First-principles data

Calculations on K2MgRuH6 (potassium magnesium ruthenium hydride) (P-3m1) with r²SCAN shifted to the HSE06 gap yield a n(0) of 1.77, an electronic dielectric constant of 3.12, a n at 589 nm of 1.81, a Δn(λ → ∞) of 0.132, a double refraction for 589 nm light of 0.154 and a νd of 25.

Calculations on HfNbMo intermetallic (I4mm) with r2SCAN yield a real part of the dielectric function at 633 nm of 6.1 and an imaginary dielectric function ε2(633 nm) of 30.

Calculations on FO3V2 (Imma) with r²SCAN+U yield a phonon free energy Fph(50 K) of 70 meV/atom, a phonon free energy Fph(100 K) of 70 meV/atom, a phonon free energy Fph(200 K) of 63 meV/atom, a phonon free energy Fph(298 K) of 50 meV/atom, a phonon free energy Fph(600 K) of -25 meV/atom and a phonon free energy Fph(1000 K) of -181 meV/atom.

With r2SCAN, we obtain for LiBaRh2As2 (lithium barium rhodium arsenide) (P-3m1) a plasma frequency of 4.47 eV, a square root of the mean-square Fermi velocity of 5.85 ×10⁵ m/s, a ρλ of 14.8 ×10⁻¹⁶ Ω m², a minimum plasma energy ħω_p of 3.37 eV, a maximum plasma frequency of 4.93 eV and a product of bulk resistivity and mean free path (ρ0λ) along the optimal axis of 12.6 ×10⁻¹⁶ Ω m².

Calculations on CaAg6Ge2 (calcium silver germanide) (P4/mmm) with r2SCAN yield an Im ε_inter at ħω = 0.5 eV of 49, an Im ε_inter at ħω = 0.75 eV of 39, an Im ε_inter at ħω = 1 eV of 28, an Im ε_inter at ħω = 1.25 eV of 24, an Im ε_inter at ħω = 1.5 eV of 20 and an Im ε_inter at ħω = 2 eV of 14.

With r²SCAN+rVV10, we obtain for amorphous Si21.8Zn10.2La5.6O62.3 (remark: a learned potential made the glass) a ρ of 3.771 g/cc, a Young's modulus of 76.785 GPa, an average cation coordination of 4.511, a mean nearest-neighbour bond distance of 1.925 Å and a formation energy of -2.826 eV per atom.

Calculations on ScNi2Al4 intermetallic (Pnma) with r2SCAN yield a volume per atom of 15 A^3/atom.

With r2SCAN, we obtain for the (110) surface of Sc12Co6In (Im-3) (remark: on (110), C next to Co and Sc, H to Co) a kinetic barrier to dissociative adsorption of CH4 gas with the r2SCAN meta-GGA of 0.397 eV, a dissociation barrier of adsorbed CH4 (r2SCAN) of 0.63 eV and a r2SCAN transition-state energy for CH4 dissociation of 0.40 eV.

Calculations on HoCoSi2 (Cmcm) with r2SCAN yield a bare Drude plasma energy of 4.78 eV, a minimum principal-axis bare plasma energy ħω_p,min of 2.79 eV, a ħω of the lowest plasmon of 17.58 eV, a solar absorptance of an opaque sample of 46 %, a luminous transmittance of a 10 nm thick film of 38 % and a spectral extent of optical hyperbolicity of 0.00 eV.

Calculations on Ge-site Al (AlGe) (site 1 of 3) in Sr2PdNi3Ge4 (strontium palladium nickel germanide) (C222) (1 in 12) with rev-vdW-DF2 (remark: doubtful: it includes the strain energy of another functional's geometry) yield an energy of substitution of 0.0 eV.

Calculations on Ba2MgAu3 (Fmmm) with r2SCAN yield a Ba 5d partial density of states at the Fermi level per eV per Ba atom of 1.05 and an Au 5d partial density of states at the Fermi level per eV per Au atom of 0.051.

Calculations on La3NiRh intermetallic (C2/m) with r2SCAN yield an elastic tensor component C44 of 1.4 GPa, an elastic tensor component C55 of 11.2 GPa, an elastic tensor component C66 of 18.9 GPa, an elastic tensor component C15 of -0.1 GPa, an elastic tensor component C25 of -2.3 GPa and an elastic tensor component C35 of -5.5 GPa.

With r2SCAN, we obtain for B2MgO4 (R-3) a mass density of 3.12 g/cc, a formation energy ΔEcp relative to the most competing phases of 99 meV/atom and a cohesive energy of the solid of 6.30 eV per atom.

Calculations on a neutral N-site vacancy (VN) in Ba2C6CaN6O6 (R-3) (N-rich) with r2SCAN yield an unrelaxed formation energy E_f of 4.79 eV and a total moment difference (final − initial) of 1 μB.

With BEEF-vdW, we obtain for Mn4CuGaC2 (P-6m2) a theoretical E_gap of 0.0 eV.

With HSE06, we obtain for CsCdCo2Cl8 (P-1) a theoretical E_gap of 0.2 eV.